First-principles data

When Ni3Ti2Zr3 (P6_3/mcm, hexagonal) is calculated with r2SCAN, the Fermi-level density of states is 1.02 per eV per atom.
When AlPd6Mg3 (P2_1/m, monoclinic) is calculated with r2SCAN, the Fermi-level density of states is 0.30 per eV per atom.
We ran r2SCAN on FeMnW (Imma, orthorhombic) and found that its Fermi-level density of states is 0.87 per eV per atom.
We ran r2SCAN on TiLa4N5 (I4, tetragonal) and found that its Fermi-level density of states is 0.22 per eV per atom.
When Pt12Rh3Cr (P4/mmm, tetragonal) is calculated with r2SCAN, the Fermi-level density of states is 1.33 per eV per atom.
When Mo15Ti (Cmmm, orthorhombic) is calculated with r2SCAN, the Fermi-level density of states is 0.48 per eV per atom.
When PdCa2Sb2 (C2/m, monoclinic) is calculated with r2SCAN+rVV10, the Fermi-level density of states is 0.50 per eV per atom.
We ran r2SCAN on PtLa8Ge5 (I-4, tetragonal) and found that its Fermi-level density of states is 0.28 per eV per atom.
We ran r2SCAN on ZnIr2Si (P4/mmm, tetragonal) and found that its Fermi-level density of states is 0.32 per eV per atom.
We ran r2SCAN on ordered Ti2Ge0.5Si0.5 (P4/mcc, tetragonal) and found that its Fermi-level density of states is 0.43 per eV per atom.
When Ag2Sc3 (I4/mmm, tetragonal) is calculated with r2SCAN, the Fermi-level density of states is 0.72 per eV per atom.
We ran r2SCAN on BaIn3Sn (Imm2) and found that its Fermi-level density of states is 0.25 per eV per atom.
When VTaGe (Pnma, orthorhombic) is calculated with r2SCAN, the Fermi-level density of states is 0.38 per eV per atom.
We ran r2SCAN on InCu2Y5 (I4/mcm, tetragonal) and found that its Fermi-level density of states is 1.06 per eV per atom.
When Mg2Ca10Sr (Fmmm, orthorhombic) is calculated with r2SCAN, the Fermi-level density of states is 1.12 per eV per atom.
When Sc6As3SeS2 (C2/m, monoclinic) is calculated with r2SCAN, the Fermi-level density of states is 0.38 per eV per atom.
We ran r2SCAN+U on Cr2ScCaO8 (I-4m2, tetragonal) and found that its Fermi-level density of states is 0.15 per eV per atom.
We ran r2SCAN on PtNiMo2 (Pmmn, orthorhombic) and found that its Fermi-level density of states is 0.78 per eV per atom.
We ran r2SCAN on VMo5 (Cmmm) and found that its Fermi-level density of states is 0.48 per eV per atom.
When Bi3PdBa (Pmn2_1, orthorhombic) is calculated with r2SCAN+rVV10, the Fermi-level density of states is 0.50 per eV per atom.
When Ag3Ca6Ge5 (Cm, monoclinic) is calculated with r2SCAN, the Fermi-level density of states is 0.40 per eV per atom.
When IrUB3 (P6_3/mmc, hexagonal) is calculated with r2SCAN, the Fermi-level density of states is 0.54 per eV per atom.
When Ga5Mg6 (C2/m, monoclinic) is calculated with r2SCAN, the Fermi-level density of states is 0.34 per eV per atom.
When PdNb2Se6 (C2/m, monoclinic) is calculated with r2SCAN+rVV10, the Fermi-level density of states is 0.17 per eV per atom.